Simulation summary

GGA-PBE run on SiO2 (Pna21, orthorhombic) finished: unit-cell volume (Z = 4) = 185.5 Å³, volume per atom = 15.46 Å³